First-principles data

According to r2SCAN+U, TiNiNa2O4 in P2/c, no. 13 has a net magnetic moment μ of 0.0 μ_B/atom.